Simulation summary

| Formula | Symmetry | Theory | Remark | Result |
|---|---|---|---|---|
| ReOCl₃ (rhenium oxytrichloride) | No. 12 | r²SCAN+rVV10 | - | unit cell volume (Z = 4) 415.0 Å³ |
| V₆PtCd | No. 200 | MACE-MPA-0 (machine-learned potential) | - | unit cell volume (8 atoms) 116.7 Å³ |
| Na₃Os₂Sb₅ | No. 1 | r2SCAN | - | unit cell volume (10 atoms) 245.2 Å³ |
| AuGaS2 | I-42d | HSE06 | doubtful: two programs disagree under PBEsol | unit cell volume (16 atoms) 339.5 Å³ |
| SrNiCu | No. 74 | r²SCAN+rVV10 | - | unit cell volume (Z = 4) 208.0 Å³ |
| CuBiS₂ | No. 122 | PBEsol | - | unit cell volume (16 atoms) 377.0 Å³ |
| CaCd15O16 | Im-3m | HSE06 | - | unit cell volume (Z = 2) 835.8 Å³; volume per atom 13.06 Å³ |
| epsilon-Ag3Sn | Pmmn | PBE | - | unit cell volume (Z = 2) 155.4 Å³ |
| B2 nickel monoaluminide | No. 221 | PBE | - | unit cell volume (Z = 1) 24.21 Å³ |
| Zn2GeTe4 | I-4 | r2SCAN | - | unit cell volume 424.3 Å³; number of atoms in the cell 14; volume per atom 30.31 Å³ |
| Ba₃GeO₅ | No. 215 | PBEsol | - | unit cell volume (Z = 1) 168.7 Å³; volume per atom 18.74 Å³ |
| Sc3TaAl8 | R3m | r2SCAN | - | unit cell volume (hexagonal axes) 619.9 Å³; number of atoms in the cell 36; volume per atom 17.22 Å³ |
| Mn₈Co | No. 139 | r²SCAN+rVV10 | - | unit cell volume 250.0 Å³; number of atoms in the cell 18 |
| Li₂NaPb | No. 225 | r2SCAN | - | unit cell volume (Z = 4) 341.4 Å³; volume per atom 21.34 Å³ |
| Y₂SiSe | No. 123 | TM | - | unit cell volume 95.46 Å³; number of formula units Z 1 |
| cubic Rb₃Bi | No. 225 | PBE | - | unit cell volume 764.9 Å³; number of atoms in the cell 16; volume per atom 47.80 Å³ |